| compound | space group | functional | remark | E_form [eV/atom] |
|---|---|---|---|---|
| PbHg2ZnS4 | R3m | mBEEF | doubtful: it includes the strain energy of another functional's geometry | -0.36 |